Simulation summary

Q: What does DFT (r2SCAN) give for Si2ON2 (Cmc21)?
A: The Fröhlich coupling α of the electrons is 1.09, the binding of the electrons' large polaron is 129.4 meV, the Fröhlich coupling α of the holes is 2.77, the binding of the holes' large polaron is 337.6 meV, the electronic permittivity behind the polarons is 3.19 and the static permittivity behind the polarons is 5.9.

Task: estimate the DFT (r2SCAN) result for LiCaN (P42/mmc).
Answer: Fröhlich coupling α of the electrons 0.94, binding of the electrons' large polaron 57.1 meV, Fröhlich coupling α of the holes 1.49, binding of the holes' large polaron 90.7 meV, electronic permittivity behind the polarons 5.48 and static permittivity behind the polarons 14.9

Q: What does r²SCAN+D4 give for NbBr2Cl2 (Cm, no. 8)?
A: The Fröhlich coupling α of the electrons is 2.67, the binding of the electrons' large polaron is 70.5 meV, the Fröhlich coupling α of the holes is 6.06, the static permittivity behind the polarons is 7.0 and the mean energy of the longitudinal polar phonons is 25 meV.

Q: What does DFT (r2SCAN) give for zinc-blende CuBr?
A: The Fröhlich coupling α of the electrons is 0.68, the binding of the electrons' large polaron is 13.4 meV, the Fröhlich coupling α of the holes is 1.71, the binding of the holes' large polaron is 34.2 meV, the mean energy of the longitudinal polar phonons is 20 meV and the electronic permittivity behind the polarons is 5.10.

Task: estimate the DFT (r2SCAN) result for PdSO4 (C2/c, no. 15).
Answer: Fröhlich coupling α of the electrons 2.18, binding of the electrons' large polaron 186.0 meV, mean energy of the longitudinal polar phonons 83 meV, electronic permittivity behind the polarons 3.86 and static permittivity behind the polarons 5.6

Task: estimate the DFT (r2SCAN) result for Sr2ZnP2 (Pmmn, no. 59).
Answer: Fröhlich coupling α of the electrons 0.89, binding of the electrons' large polaron 27.8 meV, Fröhlich coupling α of the holes 1.02, binding of the holes' large polaron 32.0 meV and mean energy of the longitudinal polar phonons 31 meV

Task: estimate the DFT (r2SCAN) result for NaAuF2 (R-3m, no. 166).
Answer: Fröhlich coupling α of the electrons 1.24, binding of the electrons' large polaron 58.3 meV, Fröhlich coupling α of the holes 1.78, binding of the holes' large polaron 88.5 meV, mean energy of the longitudinal polar phonons 47 meV and electronic permittivity behind the polarons 3.85

Q: What does DFT (r2SCAN) give for CaCrO4 (I41/amd)?
A: The Fröhlich coupling α of the electrons is 3.24, the binding of the electrons' large polaron is 189.3 meV, the Fröhlich coupling α of the holes is 6.32, the mean energy of the longitudinal polar phonons is 56 meV, the electronic permittivity behind the polarons is 3.41 and the static permittivity behind the polarons is 8.0.